At the r2SCAN+U level, RbCaTiF6 (Imma) shows an effective mass of holes in the a direction of 37 m_e.
According to r2SCAN, Ba2LaNb5O15 (P4/mbm) has a nearest-neighbour Nb–O distance of 1.95 angstrom, a nearest-neighbour La–O distance of 2.71 angstrom and a nearest-neighbour Ba–O distance of 2.79 angstrom.
According to r2SCAN+rVV10 shifted to the HSE06 gap, C22H18 (P-1) has a 589 nm refractive index along an indicatrix axis inclined at 35° to a of 1.70, a n(589 nm, E nearly ⊥ ac) of 1.84 and a refractive index (589 nm, 20° from c) of 1.95.
According to PBEsol, AuCd2InSe4 (Cm) has an atomic volume of 27.5 Å³ per atom.